Simulation summary

## NbZrCAs (P-3m1), biaxially strained by +2.4% in the (10-10) plane
PET-OMAD-S (machine-learned potential) results
E(ε) − E(0): 17.72 meV per atom
mean in-plane stress σ∥ (positive = tensile): 7.354 GPa

## Gd2MgHfO6 (Ibca)
r2SCAN, with HSE06's ε∞ results
highest phonon frequency at Γ with the non-analytical term correction: 671 cm-1

## rubidium samarium protactinium telluride (Rb2Sm2PaTe6) (C2/m)
r2SCAN+rVV10 shifted to the HSE06 gap results
remark: 4f levels left out
calculated blueshift of the absorption onset from the bandgap: 0.24 eV
lowest photon energy with direct absorption coefficient α_dir ≥ 10 μm⁻¹: 3.67 eV
absorption coefficient at 589 nm from direct transitions: 0.00 per μm
theoretical maximum power conversion efficiency of a 0.5 μm thick solar cell from direct absorption: 10.7 %

## barium rhodium gold phosphide (BaRhAuP) (P4/nmm)
r2SCAN meta-GGA results
unscreened Drude plasma frequency ħω_p: 4.01 eV
smallest eigenvalue of the unscreened plasma frequency tensor: 1.89 eV
lowest plasmon energy: 11.09 eV
plasmonic FOM (−Re ε/Im ε) at 633 nm: 0.13
total solar absorptance of an opaque surface: 48 %
light transmittance τv of a 10 nm layer: 43 %

## barium silver hafnium selenide (Ba2AgHfSe5) (Cmc21)
r2SCAN+rVV10 results
mean Bader charge on silver atoms: 0.28 e
mean Bader charge on barium atoms: 1.44 e
mean Bader charge on hafnium atoms: 2.12 e
mean Bader charge on selenium atoms: -1.05 e

## GaAl2Zn3Au3Ti3 (P-1), ordered P-1 structure with 44% unlike-atom pairs
DFT (PBEsol) results
DOS within ~0.4 eV of EF: 0.589 states/eV per atom
relative energy vs. the P-1 ordering with 67% heteroatomic pairs: -1.643 meV per atom

## Y-Mg-Ru compound Y2Mg3Ru2 (C2/m)
r2SCAN meta-GGA results
hyperbolic bandwidth: 0.00 eV
⟨ε2^inter⟩ (800–2500 nm): 40

## Cr-Co compound Cr2Co (Fd-3m), biaxially strained by -1% in the (111) plane
DFT (PBEsol) results
remark: without LO-TO splitting
maximum zone-center phonon frequency (no LO-TO splitting): 361 cm-1

## TiCo4Ge3 (I4/mmm), +2.4% biaxial strain in the (001) plane
PBEsol+DMFT results
maximum dynamically screened moment of a d shell in the paramagnetic state: 0.365 Bohr magnetons
maximum instantaneous local moment of a d shell: 1.580 Bohr magnetons
quasiparticle mass enhancement factor m*/mb: 1.611

## Ta-V-W compound TaVW4 (P4/mmm)
r2SCAN meta-GGA results
N(EF): 0.40 per eV per atom

## Ag2GeTe3 (Imm2)
r2SCAN meta-GGA results
remark: without LO-TO splitting
maximum zone-center phonon frequency (no LO-TO splitting): 224 cm-1

## LiCu3 (R-3m)
PET-OMat-S (machine-learned potential) results
atomic volume: 11.9 Å³ per atom

## lutetium indium gallium nitride (LuIn3GaN5) (R3m)
r2SCAN+rVV10 results
ΔEf: -0.53 eV/atom

## Zn2Sn2SbAs3 (C2), holes
r2SCAN with spin–orbit coupling results
remark: The undoped crystal's own electrons and holes change the coefficient by 10 μV/K or more up to 10¹⁸ per cm³ at 300 K, up to 10¹⁹ at 600 K and up to 10¹⁹ at 900 K, and the second set's often at heavier doping and lower temperature too. Those values, of which some even have their sign reversed, hang on the gap, and on giving electrons and holes the same relaxation time. r2SCAN usually makes a gap too narrow. HSE06 gives these bands a gap of 0.46 eV
highest power factor normalised by the relaxation time at 300 K: 6.6 ×10¹⁰ W/(m K² s)
highest power factor normalised by the relaxation time at 600 K: 24 ×10¹⁰ W/(m K² s)
highest power factor normalised by the relaxation time at 900 K: 48 ×10¹⁰ W/(m K² s)

## Zn2SnSiAs4 (I-4), Sb on Sn's site
r2SCAN with HSE06 band edges results
donor level (+/0) above Ev: 1.05 eV
donor level (+/0) below Ec: 0.31 eV

## LaPt5Sn2 (Immm)
r2SCAN meta-GGA results
interband imaginary permittivity ε″ at 3 eV: 9.5
interband imaginary permittivity ε″ at 5 eV: 7.2

## copper silver phosphide (CuAgP4) (Pc), (100) face
r2SCAN meta-GGA results
specific surface energy: 0.40 J/m²

## Ti2NbV2Fe (C2/m)
r2SCAN meta-GGA results
density: 6.392 g cm⁻³
mean NN distance: 2.580 Å
lattice constant a: 8.331 Å
cell length b: 5.125 Å
cell parameter along the c axis: 4.917 Å
lattice parameter β (conventional cell): 121.0 deg

## Ba-Mg-Al compound BaMg2Al (Cmcm)
r2SCAN meta-GGA results
Mg NQCC (absolute value): 5.21 MHz
highest NQR transition frequency for Mg: 1.56 MHz
electric field gradient Vzz at Al: -0.56 ×10²¹ V/m²
EFG asymmetry parameter η at the Al site: 0.70
Al NQCC (absolute value): 1.99 MHz
highest NQR transition frequency for Al: 0.553 MHz

## strontium platinum nitride (Sr8PtN4) (R-3m)
r2SCAN+rVV10 results
G-modulus: 19.7 GPa
E: 50.2 GPa
ν: 0.27
density: 4.44 g cm⁻³
B: 36.8 GPa
Ranganathan–Ostoja-Starzewski anisotropy index: 0.95

## barium lanthanum telluride (BaLa2Te3) (P-3m1)
r2SCAN meta-GGA results
λ: 0.31
relative contribution of the three lowest phonon branches to λ: 21 %
superconducting transition temperature: 0.00 K
Tc (anisotropic): 0.00 K
γ (with electron-phonon mass enhancement): 9.4 mJ/(K² mol of formula units)
spin-summed density of states at the Fermi energy: 0.51 per eV per atom

## BeSiS3 (C2221), bands: hse06, direction: fastest, kelvin: 300, field: 20, length: 50
ensemble Monte Carlo (on r2SCAN's valleys corrected by HSE06) results
maximum electron drift velocity: 1.23 10⁷ cm/s
field required for 90% of maximum electron velocity: 91 kV/cm
drop in electron drift velocity from its peak to its value at twice the peak field: 6 %
electron drift velocity at 20 kV/cm: 0.55 10⁷ cm/s
ensemble-averaged electron energy at a field strength of 20 kV/cm: 0.054 eV
average electron velocity over the first 50 nm at 20 kV/cm: 0.48 10⁷ cm/s

## americium dibromide (P21/c)
WC results
largest local spin magnetic moment μ_spin: 6.616 Bohr magnetons

## Ta-V-W compound Ta2VW5 (I4/mmm)
r2SCAN meta-GGA results
ΔEf: -0.07 eV/atom